Cs2HfCl4Br2 [C2/m], (100) plane strained biaxially by +3%
functional: vdW-DF3-opt1
calculated band gap: 3.58 eV

LiCu2Se2 [P-3m1]
functional: r2SCAN
real part of the dielectric function at 633 nm: 2.6
dielectric loss factor ε″ at 633 nm wavelength: 0.99

Y3SbSe2 [Immm]
functional: r2SCAN+rVV10
centroid of the occupied Se 4p PDOS (E_F = 0): -5.15 eV

Sr2Pd3 [Cmce]
functional: r2SCAN
calculated band gap: 0.00 eV

BeZn3S4 [R3m], under uniaxial strain of +0.8% in the [1-100] direction
functional: PBEsol
static ε_r: 8.7

MnGaGe [I4/mmm], (001) surface, 17.2 Å film
functional: SevenNet-0 (machine-learned potential)
γ_surf: 0.39 J m-2

Sr2Au4Ga3Ge [P-4m2]
functional: r2SCAN
density of states at the Fermi energy: 0.38 per eV per atom

Na3Au2Sn4 [C2/m]
functional: r2SCAN
L* value: 79
a* coordinate in CIELAB color space: -3
yellowness (b*): -4
C* (CIELAB color): 5

pyrochlore Lu2Sn2O7, tin vacancy
functional: HSE06
transition level (4+/3+) above E_v: 0.21 eV
transition level (4+/3+) below E_c: 4.21 eV
acceptor level (0/-) above E_v: 2.09 eV
acceptor level (0/-) below E_c: 2.32 eV

Y4Ru3Cu [P4/mmm]
functional: r2SCAN
average volume of yttrium atoms by Bader partitioning: 14.8 Å^3
average volume of ruthenium atoms by Bader partitioning: 26.0 Å^3
average volume of copper atoms by Bader partitioning: 20.8 Å^3

CrNbMoO6 [C2/c]
functional: r2SCAN+U
magnitude of the Nb quadrupole coupling constant: 31.0 MHz
highest zero-field quadrupole resonance frequency of the Nb nuclei: 5.13 MHz
Mo-site V_zz: -9.65 ×10²¹ V/m²
asymmetry parameter η of the Mo EFG tensor: 0.90
magnitude of the Mo quadrupole coupling constant: 5.13 MHz
highest zero-field quadrupole resonance frequency of the Mo nuclei: 1.38 MHz

VWCrMn [F-43m]
functional: r2SCAN
logarithmic derivative of the magnetic moment with respect to volume: 7.90
incompressibility K: 192 GPa

CoCu2 [P-3m1]
functional: EAM (force field)
Voigt–Reuss–Hill shear modulus: 55.75 GPa
Young's modulus (Voigt–Reuss–Hill average): 146.8 GPa
elastic tensor component C11: 235.6 GPa
elastic tensor component C12: 97.32 GPa
elastic tensor component C13: 72.17 GPa
elastic tensor component C33: 244.9 GPa

Er2(C2O4)(HPO3)2·4H2O [P-1]
functional: r2SCAN
C44: 22.3 GPa
C55: 18.2 GPa
C66: 31.5 GPa
C14: -0.4 GPa
C15: 6.0 GPa
C16: -8.5 GPa

Cu2PbS2Te [Imm2]
functional: mBEEF
density of states within about 0.2 eV of the Fermi energy: 0.736 states/eV per atom

NiCo3Se8 [C2/m]
functional: r2SCAN+rVV10
C46: 8.5 GPa

Ti2Ir2BiAs [Pm], Se on As's site, site 1b at 0.62 0.5 0.39
functional: HSE06
remark: further charges may be stable
donor level (+/0) above E_v: 1.15 eV
donor level (+/0) below E_c: 0.10 eV

Ca2NiSn2 [Pmmn]
functional: r2SCAN
volume: 24.8 A^3/atom

(110) NaAg2Cl3 surface [I4/mmm], 11.0 Å thin film
functional: r2SCAN-L
E_vac − E_CBM: 3.49 eV

(001) La3InTe2 surface [Immm], LaTe termination above LaIn
functional: r2SCAN+rVV10
mean tensile surface stress (τ_11 + τ_22)/2: 0.3 N/m

FeRuAl2 [P2/m]
functional: r2SCAN
formation enthalpy: -0.50 eV/atom

ZrNi2Ir [P4/mmm]
functional: r2SCAN
magnitude of the Ni quadrupole coupling constant: 5.25 MHz
highest zero-field quadrupole resonance frequency of the Ni nuclei: 2.63 MHz

(0001) Y3Zr2N4 surface [P-3m1], Y termination above N and Zr
functional: r2SCAN+rVV10
cleavage energy E_cl: 164.2 meV Å⁻²
mean tensile surface stress (τ_11 + τ_22)/2: 0.4 N/m

Li2LaCeF8 [I-4]
functional: r2SCAN+U shifted to the HSE06 gap
long-wavelength index of refraction: 1.48
ε_∞: 2.19
n at 589 nm: 1.49
double refraction at long wavelengths: 0.021
birefringence (λ = 589 nm): 0.022
Abbe's number: 110

Sb2S3(100) covered by Ca3SiO(100)
functional: r2SCAN+rVV10
separation work: 1.45 J m-2
shortest nearest-neighbor distance across the interface: 2.23 angstrom

SrCl2·2H2O [C2/c], electron carriers
functional: HSE06 + spin-orbit coupling
Seebeck coefficient at 300 K and a carrier concentration of 1e+18 cm⁻³: -375 μV K⁻¹
Seebeck coefficient at 300 K and a carrier concentration of 1e+19 cm⁻³: -187 μV K⁻¹
Seebeck coefficient at 300 K and a carrier concentration of 1e+20 cm⁻³: -56 μV K⁻¹

ScRu3Al2 [Cmmm]
functional: r2SCAN
volume: 14.3 A^3/atom

C8H14Br2N2O2 [P21/c]
functional: r2SCAN+rVV10
O-site V_zz: -13.6 ×10²¹ V/m²
asymmetry parameter η of the O EFG tensor: 0.50
magnitude of the O quadrupole coupling constant: 8.43 MHz
highest zero-field quadrupole resonance frequency of the O nuclei: 2.42 MHz
N-site V_zz: -6.28 ×10²¹ V/m²
asymmetry parameter η of the N EFG tensor: 0.43

Rb3Ca2PaO6 [C2/m]
functional: r2SCAN
average volume of rubidium atoms by Bader partitioning: 23.4 Å^3
average volume of calcium atoms by Bader partitioning: 12.3 Å^3
average volume of protactinium atoms by Bader partitioning: 16.0 Å^3
average volume of oxygen atoms by Bader partitioning: 16.4 Å^3

LaMgPd4In2 [R-3m]
functional: r2SCAN
bulk modulus B: 96 GPa

(101) Sc3MgIn4 surface [I4/mmm], Mg termination above In and, on the other side, In termination above Sc, In, Sc, In and Sc
functional: r2SCAN
avg. surface energy γ_s: 1.08 J m-2
mean tensile surface stress τ (in-plane average): 1.5 N/m

Sc4ZrIn5 [P4/mmm]
functional: r2SCAN
real part of the dielectric function at 633 nm: 4.5
dielectric loss factor ε″ at 633 nm wavelength: 18